DFT results

compound	symmetry	functional	offset of the lowest direct gap above the band gap calculated with DD-RSH-CAM [eV]
Cd3TeO6	R-3	DD-RSH-CAM with spin-orbit coupling	0.07